DFT (PBEsol) run on Ti2Ta2Nb2C3 (001) (space group C2/m), 7.2 Å film finished: mean NN distance = 2.112 Å, slab thickness between the outermost nuclei = 4.935 Å, minimum distance between any two atoms = 2.084 Å
r2SCAN meta-GGA run on InSnSb (space group R3m), (11-20) surface, 6.3 Å film finished: mean NN distance = 2.950 Å, slab thickness between the outermost nuclei = 4.609 Å, minimum distance between any two atoms = 2.868 Å